Simulation summary

Q: What does HSE06 give for CaLa23V7BO48 (Pm)?
A: The net magnetic moment is 0.16 μB per atom.